DFT results

Formula & Space group & System & Method & Remark & Result \\
\hline
Ba3CaPt2O9 & C2/c & - & DFT-r2SCAN & - & ρλ figure of merit along the worst transport axis 175 ×10⁻¹⁶ Ω m²; degree of spin polarization of the current -100 % \\
cubic LaBa7 & Fm-3m & - & DFT-r2SCAN & - & net magnetic moment μ 0.14 μ_B/atom \\
triclinic Cu2TlTeCl8 & P-1 & - & r²SCAN+rVV10 shifted to the HSE06 gap & - & long-wavelength limit of the optical refractive index n_∞ 2.71; clamped-ion dielectric permittivity ε(∞) 7.35; RI at 589 nm 2.50; long-wavelength birefringence 1.094; birefringence (λ = 589 nm) 0.530; direct optical absorption onset E_onset at 1 μm⁻¹ 0.76 eV \\
tetragonal Pd12CrSc3 & P4/mmm & - & DFT-r2SCAN & - & mean net atomic charge of Sc from Bader analysis 1.66 e; mean net atomic charge of Cr from Bader analysis 1.01 e; mean net atomic charge of Pd from Bader analysis -0.50 e \\
As4Se3SCl4 & Cm & - & rSCAN & doubtful: it includes the strain energy of another functional's geometry & energy relative to the composition-weighted average of AsSCl and AsSeCl in their P21/m forms -3.478 meV atom⁻¹ \\
monoclinic NpBa2Rb3Se6 & C2/m & - & r²SCAN+rVV10 & - & m_h* (∥ b) 15 m_e; m_h at 19° to the (001) plane normal 19 m_e; hole effective mass m_h* at 19° from [100] 23 m_e \\
rhombohedral In2Cu3Sc2 & R-3m & - & MACE-MPA-0 (machine-learned potential) & - & wavenumber of the lowest-lying optical phonon at the Brillouin zone centre (negative if imaginary) 59.51 cm⁻¹ \\
orthorhombic In4PtPdSr2 & Amm2 & - & DFT-r2SCAN & - & electric field gradient V_zz at Pd 6.60 ×10²¹ V/m²; magnitude of e²qQ/h at the Pd site 105 MHz; frequency of the uppermost Pd NQR line 31.5 MHz \\
orthorhombic VNa2O3 & Pnma & - & DFT-r2SCAN & - & volume per atom 12.1 Å³ per atom \\
LiAlSe2 & Pna21 & (010) surface, 4.1 Å film & DFT-r2SCAN & - & surface electron affinity χ 2.93 eV \\
tetragonal NbSiO4 & I41/amd & - & r²SCAN and HSE06 & - & clamped-ion dielectric permittivity ε(∞) 4.11; ε_0 − ε_∞ 6.11; n 2.03; n_max − n_min 0.111; reflectivity below the band gap 0.115; electronic contribution to the polarizability 7.78 Å³ per formula unit \\
tetragonal GaZn2La3 & P4/mmm & +1.5% equibiaxial strain in (100), other strain components zero & DFT-HSE06 & - & wavenumber of the lowest-lying optical phonon at the Brillouin zone centre (negative if imaginary) 55.55 cm⁻¹ \\